Simulation summary

Within r²SCAN+U, CuPdO3 (No. 2) is found to have an antiferromagnetic-to-paramagnetic transition temperature of 47 K, a T_MFA of 91 K, a TCW of -74 K, a magnon band width of 48 meV, a fastest spin-wave speed of 22 km/s and a min. magnon speed of 6.2 km/s.

Zn(NH3)2Se4 (No. 4) was studied in r²SCAN+rVV10, where its energy above hull (E_hull) equals 0.0 meV per atom, its cohesion energy equals 3.16 eV atom⁻¹ and its theoretical density equals 3.64 g/cm^3.

Within r²SCAN+U, a substitutionally disordered alloy of Ta2V0.75Co0.25O6 (No. 136) is found to have a heat of mixing of 0.0 meV per atom, a regular solution parameter Ω of 0.002 eV per shared site, a net spin magnetic moment per atom of 0.00 Bohr magnetons per atom, a theoretical density of 8.15 g/cm^3 and a relative volume deviation from Vegard's law of 0.0 %.

CsAcSnS3 (No. 11) was studied in r²SCAN+rVV10 shifted to the HSE06 gap, where its refractive index (589 nm, nearly ⊥ bc plane) equals 2.20, its refractive index at 8° from [001] at a wavelength of 589 nm equals 2.28 and its RI at 589 nm (along b) equals 3.03.

Within DFT (r2SCAN), Ni4GeP (Pnma) is found to have a per-atom electron population of the occupied Ni(3d) states of 8.9, a centroid of the occupied Ni 3d PDOS (EF = 0) of -2.68 eV, a per-atom electron population of the occupied Ge(4s) states of 1.5, a centroid of the occupied Ge 4s PDOS (EF = 0) of -10.17 eV, a per-atom electron population of the occupied Ge(4p) states of 3.2 and a centroid of the occupied Ge 4p PDOS (EF = 0) of -4.74 eV.

Within r²SCAN+rVV10 with HSE06 band edges, the TaAs2(20-1) [C2/m]/CdS(110) [F-43m] contact (remark: this method failed a lab check: a barrier's change between two metals on one substrate) is found to have an n-type Schottky barrier of 0.235 eV and a p-type Schottky barrier of 1.87 eV.

SrHg2 (No. 191) was studied in DFT (r2SCAN), where its imaginary part of the interband dielectric function at 3 eV equals 5.6 and its imaginary part of the interband dielectric function at 5 eV equals 3.6.

C9H8Cl2O (No. 14) was studied in r²SCAN+rVV10, where its average Bader volume per C atom equals 9.8 Å^3, its average Bader volume per H atom equals 6.2 Å^3, its average Bader volume per O atom equals 16.8 Å^3 and its average Bader volume per Cl atom equals 31.1 Å^3.

Within DFT (r2SCAN), the 119Sn Mössbauer spectrum of SrPdZnSn2 (P4/nmm) is found to have an average Mössbauer isomer shift (IS) referenced to CaSnO3 or SnO2 of 1.90 mm/s.

Within DFT (r2SCAN), CsKLaBiSe4 (No. 10) is found to have an average nearest-neighbor distance around Cs (CN = 6) of 3.519 Å and an average nearest-neighbor distance around K (CN = 6) of 3.514 Å.

MnFe6Ga6 (No. 71) was studied in r²SCAN+DMFT at 600 K with a fixed double counting, where its relative change in resistivity for a tenfold reduction in the assumed scattering rate equals 4 %, its thermoelectric power factor S²σ of the paramagnetic phase at 600 K from DMFT equals 0.1 μW/(cm K²) and its κe(600 K) from paramagnetic DMFT equals 9.0 W m-1 K-1.

Within r²SCAN+rVV10, Ba3Y2O5 (No. 139) (remark: the magnetic order is undecided) is found to have a largest site-resolved magnetic moment of 0.08 Bohr magnetons, a saturation magnetization of 0.09 T and a Fermi-level spin polarization magnitude of 53 %.